Computed values

Within HSE06, RhAsS (space group No. 198) is found to have an E_form of -0.86 eV per atom. Within WC, SnHgCd₂S₄ (space group No. 25) is found to have an E_form of -0.43 eV per atom. SnZnSr₂S₅ (space group No. 36) was studied in r²SCAN, where its E_form equals -1.45 eV per atom. Within MS1, VRh (space group Cmmm) (remark: doubtful: it includes the strain energy of another functional's geometry) is found to have an E_form of -0.49 eV per atom. Within r²SCAN, ZnPt₂Ce (space group No. 194) is found to have an E_form of -0.97 eV per atom. Ba3Ga3N5 (space group C2/c) was studied in r²SCAN+rVV10, where its E_form equals -0.77 eV per atom. Hg₂Zn₂SSe₃ (space group No. 160) was studied in PET-OMat-S (machine-learned potential), where its E_form equals -0.43 eV per atom. Within r²SCAN+SOC, NbTe4 (space group P4/mcc) is found to have an E_form of -0.36 eV per atom. Al₁₁Ti₅ (space group No. 25) was studied in LDA (remark: doubtful: it includes the strain energy of another functional's geometry), where its E_form equals -0.19 eV per atom. Li6NBr3 (space group P21/c) was studied in r²SCAN, where its E_form equals -1.23 eV per atom. Within r²SCAN+rVV10, C10H20Cl3NbO2 (space group P-1) is found to have an E_form of -0.38 eV per atom. GaPt₃Y₂Ge₄ (space group No. 115) was studied in r²SCAN, where its E_form equals -0.84 eV per atom. Within r²SCAN, Ga₂MnSe₄ (space group No. 82) is found to have an E_form of -0.79 eV per atom. CaLa2Ru (space group R-3m) was studied in optB88-vdW (remark: doubtful: it includes the strain energy of another functional's geometry), where its E_form equals -0.16 eV per atom. Within r²SCAN+rVV10, CdTlNaCl₄ (space group No. 11) is found to have an E_form of -1.50 eV per atom. Pd₂ZnSe₃ (space group No. 164) was studied in r²SCAN, where its E_form equals -0.37 eV per atom. Na2Bi2O2SSe (space group Cm) was studied in SCAN+rVV10 (remark: doubtful: it includes the strain energy of another functional's geometry), where its E_form equals -1.00 eV per atom. W₂PbO₈ (space group No. 198) was studied in r²SCAN, where its E_form equals -1.84 eV per atom. MoInO₄ (space group No. 15) was studied in r²SCAN+U, where its E_form equals -1.93 eV per atom. Pd₃SeS₅ (space group No. 156) was studied in r²SCAN (remark: doubtful: it includes the strain energy of another functional's geometry), where its E_form equals -0.25 eV per atom. AlCo₂Dy₂ (space group No. 71) was studied in r²SCAN, where its E_form equals -0.30 eV per atom. Cs2AgBiCl6 double perovskite (space group Fm-3m) was studied in r²SCAN+rVV10, where its E_form equals -1.65 eV per atom. Within GGA-PBEsol, Zn₂AgZr (space group No. 216) is found to have an E_form of -0.17 eV per atom. Within GGA-PBEsol, InRhHf₄ (space group No. 123) is found to have an E_form of -0.41 eV per atom.